| compound | space group | method | result |
|---|---|---|---|
| Hf2Cr3Si4 | No. 14 | r2SCAN | Hf 5d orbital occupancy per atom 3.3; normalized first moment of the occupied Hf 5d projected density of states about EF -3.10 eV; Cr 3d orbital occupancy per atom 5.3; normalized first moment of the occupied Cr 3d projected density of states about EF -2.14 eV; Si 3p orbital occupancy per atom 2.9; normalized first moment of the occupied Si 3p projected density of states about EF -4.02 eV |
| La2Rh4CuP3 | No. 115 | r2SCAN | Cu 3d orbital occupancy per atom 9.7; normalized first moment of the occupied Cu 3d projected density of states about EF -3.05 eV; P 3p orbital occupancy per atom 3.5; normalized first moment of the occupied P 3p projected density of states about EF -4.55 eV |
| TaHI6 | No. 2 | r2SCAN+rVV10 | Ta 5d orbital occupancy per atom 3.6; H 1s orbital occupancy per atom 0.7; occupied H 1s band center relative to the valence band maximum -5.53 eV; I 5p orbital occupancy per atom 5.1; occupied I 5p band center relative to the valence band maximum -1.97 eV |
| MgZn3 | No. 166 | r2SCAN | Zn 3d orbital occupancy per atom 10; normalized first moment of the occupied Zn 3d projected density of states about EF -8.07 eV |
| Au2Ga13 | No. 2 | r2SCAN | Au 5d orbital occupancy per atom 9.5; normalized first moment of the occupied Au 5d projected density of states about EF -5.59 eV; Ga 4s orbital occupancy per atom 1.2; normalized first moment of the occupied Ga 4s projected density of states about EF -5.76 eV; Ga 4p orbital occupancy per atom 1.9; normalized first moment of the occupied Ga 4p projected density of states about EF -4.06 eV |
| Ca2CrWO6 | No. 2 | r2SCAN+U | Cr 3d orbital occupancy per atom 4.1; occupied Cr 3d band center relative to the valence band maximum -3.80 eV; W 5d orbital occupancy per atom 3.3; occupied W 5d band center relative to the valence band maximum -5.83 eV; O 2p orbital occupancy per atom 5.1; occupied O 2p band center relative to the valence band maximum -4.83 eV |
| Y2AcS4 | Cmcm | r2SCAN | Y 4d orbital occupancy per atom 1.9; Ac 6d orbital occupancy per atom 1.8; Ac 5f orbital occupancy per atom 0.4; normalized first moment of the occupied Ac 5f projected density of states about EF -4.50 eV; S 3p orbital occupancy per atom 4.7; normalized first moment of the occupied S 3p projected density of states about EF -4.86 eV |
| Cs2PdBr2F4 | No. 139 | r2SCAN+rVV10 | Cs 5p orbital occupancy per atom 6.0; occupied Cs 5p band center relative to the valence band maximum -5.97 eV; Pd 4d orbital occupancy per atom 7.9; occupied Pd 4d band center relative to the valence band maximum -3.42 eV; Br 4p orbital occupancy per atom 5.3; occupied Br 4p band center relative to the valence band maximum -1.01 eV |